Crystal & Space group & lab value & Functional & Remark & Result \\
\hline
a-Sn$_{9}$Ge$_{30}$Te$_{61}$ & - & - & r2SCAN+rVV10 & a learned potential made the glass & density 5.618 g/cm³; Young's modulus 24.553 GPa; mean coordination 2.810; mean bond length 2.774 Å; formation energy 0.014 eV/atom \\
Hf4GaGe & I422 & - & r2SCAN meta-GGA & - & density 12.27 g/cm³; energy above competing phases -15 meV/atom; cohesive energy 6.02 eV/atom; states at Fermi level 0.57 per eV per atom \\
Ni$_{2}$Bi$_{2}$O$_{5}$ & P2$_{1}$2$_{1}$2 & - & r2SCAN+U+rVV10 & - & density 8.89 g/cm³; energy above competing phases 119 meV/atom \\
BiZnCs & Cmcm & - & r2SCAN meta-GGA & - & density 4.95 g/cm³; energy above competing phases 118 meV/atom; cohesive energy 1.75 eV/atom \\
a-(In$_{2}$O$_{3}$)$_{0.328}$(SnO$_{2}$)$_{0.54}$(Ga$_{2}$O$_{3}$)$_{0.131}$ & - & - & r2SCAN+rVV10 & a learned potential made the glass & density 6.486 g/cm³; Young's modulus 115.997 GPa; mean coordination of the cations 5.518; mean bond length 2.080 Å; formation energy -1.802 eV/atom \\
Mn3CuPo4 & P-42m & - & r2SCAN meta-GGA & - & density 7.25 g/cm³; energy above competing phases 54 meV/atom; cohesive energy 3.02 eV/atom; states at Fermi level 0.34 per eV per atom \\
CuLaTe$_{2}$ & Pnma & - & r2SCAN+rVV10 & - & density 6.08 g/cm³; energy above competing phases 123 meV/atom; cohesive energy 4.45 eV/atom \\
amorphous 72La$_{2}$O$_{3}$·28Al$_{2}$O$_{3}$ & - & - & r2SCAN+rVV10 & a learned potential made the glass & density 5.59 g/cm³ \\
TaMg$_{4}$N$_{4}$ & C2/m & - & r2SCAN meta-GGA & - & density 5.19 g/cm³; energy above competing phases 70 meV/atom; cohesive energy 4.84 eV/atom; states at Fermi level 0.07 per eV per atom \\
VOF & P2/m & VOF (rutile, P42/mnm): density = 4.46 g/cm³ (directly observed density) & r2SCAN+U & - & density 4.42 g/cm³ \\
WZn$_{3}$O$_{6}$ & Pna2$_{1}$ & - & r2SCAN meta-GGA & - & density 7.17 g/cm³; energy above competing phases 69 meV/atom; cohesive energy 4.81 eV/atom \\
Mn$_{5}$MgS$_{8}$ & I-4m2 & - & r2SCAN meta-GGA & - & density 3.46 g/cm³ \\
Li$_{2}$Cs$_{3}$SiAs$_{3}$ & C2/m & - & optB86b-vdW & - & density 4.32 g/cm³; energy above competing phases -7 meV/atom \\
K2GeSeTe & P21/m & - & r2SCAN meta-GGA & - & density 3.256 g/cm³; mean distance to the nearest neighbour 2.836 Å; lattice constant a 8.871 Å; lattice constant b 4.326 Å; lattice constant c 9.711 Å; β of the conventional cell 102.0 ° \\
Mn2Pd6B & P4/mmm & - & r2SCAN meta-GGA & - & density 9.75 g/cm³; energy above competing phases 34 meV/atom; cohesive energy 4.56 eV/atom; states at Fermi level 0.20 per eV per atom \\
Co$_{12}$IrRu$_{3}$Nb$_{8}$ & R-3m & - & r2SCAN meta-GGA & - & density 10.20 g/cm³; mean distance to the nearest neighbour 2.527 Å; lattice constant a 9.532 Å; lattice constant c 12.08 Å; mean distance from Ir to its 6 nearest neighbours 2.452 Å; mean distance from Ru to its 6 nearest neighbours 2.433 Å \\
Al$_{2}$NbTi$_{2}$ & Immm & - & r2SCAN meta-GGA & - & density 4.86 g/cm³; energy above competing phases 59 meV/atom; cohesive energy 4.94 eV/atom; states at Fermi level 0.47 per eV per atom \\
Sn$_{2}$MgO$_{5}$ & Cmcm & - & r2SCAN meta-GGA & - & density 5.463 g/cm³; mean distance to the nearest neighbour 2.013 Å; lattice constant a 3.941 Å; lattice constant b 10.32 Å; lattice constant c 10.21 Å; mean distance from the Sn site to its 6 nearest neighbours 2.077 Å \\
a-Ge$_{14}$As$_{12}$Se$_{74}$ & - & - & r2SCAN+rVV10 & a learned potential made the glass & density 4.184 g/cm³; Young's modulus 12.708 GPa; mean coordination 2.400; mean bond length 2.387 Å; formation energy -0.082 eV/atom \\
a-Hf$_{0.57}$La$_{0.43}$O$_{1.127}$N$_{0.438}$ & - & - & r2SCAN+rVV10 & a learned potential made the glass & density 7.99 g/cm³ \\
amorphous 57.5Al$_{2}$O$_{3}$·34.6SiO$_{2}$·7.9BaO & - & - & r2SCAN+rVV10 & a learned potential made the glass & density 3.07 g/cm³ \\
CrMo$_{3}$C$_{3}$ & Pmmn & - & r2SCAN meta-GGA & - & density 8.35 g/cm³; energy above competing phases 130 meV/atom; cohesive energy 6.18 eV/atom; states at Fermi level 0.41 per eV per atom \\
CsBa2Bi2O7 & I4/mmm & - & r2SCAN meta-GGA & - & density 7.43 g/cm³; energy above competing phases 19 meV/atom; cohesive energy 4.29 eV/atom; states at Fermi level 0.10 per eV per atom \\
Au$_{3}$K$_{2}$CsSb$_{2}$ & R-3m & - & r2SCAN+rVV10 & - & density 6.98 g/cm³; energy above competing phases -18 meV/atom; cohesive energy 3.00 eV/atom \\